Computed values

crystal; symmetry; functional; T_lum (film thickness 10 nm) [%]; width of the photon-energy range with hyperbolic dispersion [eV]; ⟨ε2^inter⟩ (800–2500 nm)
Cu4Ga2Sr3; #12; r2SCAN meta-GGA; 37; 0.00; 35